Task: estimate the HSE06 result for Sc2HfO5 (Cmcm).
Answer: formation energy -3.70 eV/atom

Q: What does HSE06 give for Fe3Ir2Pt4Ni3 (P2/m) (remark: doubtful: it includes the strain energy of another functional's geometry)?
A: The formation energy is -0.39 eV/atom.

Task: estimate the r²SCAN+rVV10 result for ZnN6O14 (Fdd2).
Answer: formation energy -0.36 eV/atom

Task: estimate the r2SCAN result for CsNa2SbO4 (I-42m).
Answer: formation energy -1.72 eV/atom

Task: estimate the r2SCAN result for Gd4SiS3 (R-3m).
Answer: formation energy -1.89 eV/atom

Task: estimate the LDA result for Cu2Al3 (P-3m1) (remark: doubtful: it includes the strain energy of another functional's geometry).
Answer: formation energy -0.19 eV/atom

Q: What does r2SCAN give for Sr2MgSb2 (Cmc21)?
A: The formation energy is -1.13 eV/atom.

Q: What does r²SCAN+U give for EuCrAmSnO6 (F-43m)?
A: The formation energy is -2.63 eV/atom.

Q: What does r2SCAN give for Mg3Pt4In4 (Immm)?
A: The formation energy is -0.62 eV/atom.

Q: What does r2SCAN give for PdCuSn2 (P-3m1)?
A: The formation energy is -0.25 eV/atom.

Q: What does HSE06 give for YPaO4 (I4_1/amd)?
A: The formation energy is -3.89 eV/atom.

Task: estimate the PET-MAD-S 1.6 (machine-learned potential) result for anti-CdI2-type ditantalum carbide.
Answer: formation energy -0.72 eV/atom
Measurements on Ta2C (P-3m1) find a formation enthalpy of -203 kJ/mol (298 K).

Task: estimate the r2SCAN result for In3Se2S2 (C2/m).
Answer: formation energy -0.67 eV/atom

Task: estimate the r2SCAN result for Mo3Fe3SiP2 (P-62m).
Answer: formation energy -0.38 eV/atom

Q: What does r²SCAN+rVV10 give for Ba2Bi (Pnma)?
A: The formation energy is -1.00 eV/atom.

Q: What does r²SCAN+rVV10 give for Li3Mg2Sn3 (Immm)?
A: The formation energy is -0.30 eV/atom.

Q: What does r²SCAN+rVV10 give for PmAcS3 (Pnma)?
A: The formation energy is -2.50 eV/atom.

Task: estimate the r2SCAN result for Sr2Mg3O5 (C2/m).
Answer: formation energy -2.89 eV/atom

Task: estimate the rVV10 result for ordered Zr0.75Ti0.25Se2 (R-3m).
Answer: formation energy -1.23 eV/atom

Q: What does HSE06+D3 give for Sb2O3 (antimony sesquioxide) (P2_12_12_1)?
A: The formation energy is -1.27 eV/atom.
As measured, Sb4O6 (phase not stated) has a formation enthalpy of -1441 kJ/mol (298.15 K).

Q: What does PBEsol give for Be2CuScTe4 (I-42m)?
A: The formation energy is -0.41 eV/atom.

Task: estimate the SCAN result for HfZrZnIn (P4mm) (remark: doubtful: it includes the strain energy of another functional's geometry).
Answer: formation energy -0.33 eV/atom

Q: What does r2SCAN give for ScTi2Ir9 (P4/mmm)?
A: The formation energy is -0.74 eV/atom.

Task: estimate the r²SCAN, corrected for spin-orbit coupling result for Ba2EuSbO6 (Fm-3m).
Answer: formation energy -2.75 eV/atom

Task: estimate the r²SCAN+rVV10 result for TlTaOI4 (C2).
Answer: formation energy -1.11 eV/atom

Task: estimate the r2SCAN result for Y3Ni4Si4 (Immm).
Answer: formation energy -0.85 eV/atom

Q: What does optB88-vdW give for GaNbO4 (gallium orthoniobate) (P1) (P1 order with 59% unlike pairs) (remark: doubtful: it includes the strain energy of another functional's geometry)?
A: The formation energy is -2.55 eV/atom.

Task: estimate the SCAN+rVV10 result for PtTeSe (Pmn2_1).
Answer: formation energy -0.30 eV/atom

Q: What does SevenNet-0 (machine-learned potential) give for K2Hg2SO3Cl4 (P2_1/m)?
A: The formation energy is -1.31 eV/atom.

Q: What does optPBE-vdW give for InGa3P3Sb (P3m1)?
A: The formation energy is -0.24 eV/atom.

Q: What does PET-OMat-S (machine-learned potential) give for CuAgZnSiSe2Te2 (C2)?
A: The formation energy is -0.25 eV/atom.

Task: estimate the r²SCAN+rVV10 result for Gd6FeBi2 (P-62m).
Answer: formation energy -0.57 eV/atom